DFT results

We ran r2SCAN+rVV10 on melt-quenched amorphous 75Al2O3-25La2O3 (mol%) (remark: a learned potential made the glass) and found that its vibrational entropy at 300 K is 2.01 k_B per atom and its zero-point energy (ZPE) is 81.1 meV/atom.

When melt-quenched amorphous C54H46 (1.783 g/cc) is calculated with r2SCAN+rVV10 (remark: a learned potential made the glass), the vibrational entropy at 300 K is 0.640 k_B per atom and the zero-point energy (ZPE) is 235 meV/atom.

When melt-quenched amorphous 61.4SnO2-13.6Al2O3-25ZnO (mol%) is calculated with r2SCAN+rVV10 (remark: a learned potential made the glass), the vibrational entropy at 300 K is 2.26 k_B per atom and the zero-point energy (ZPE) is 71.9 meV/atom.

When melt-quenched amorphous As7Ge7S43Te43 is calculated with r2SCAN+rVV10 (remark: a learned potential made the glass), the vibrational entropy at 300 K is 4.92 k_B per atom and the zero-point energy (ZPE) is 29.7 meV/atom.